{"compound": "AgCu(SO4)2", "space_group": "R-3", "method": "r²SCAN", "energy above hull [meV/atom]": 41, "cohesive energy [eV/atom]": 4.02, "density [g/cm³]": 4.40}
{"compound": "BaCuPrTe₃", "space_group": "Cmcm, No. 63", "method": "r2SCAN+rVV10", "remark": "4f levels left out", "energy above hull [meV/atom]": 0.0, "density [g/cm³]": 6.17, "formation energy with spin-orbit coupling [eV/atom]": -1.465}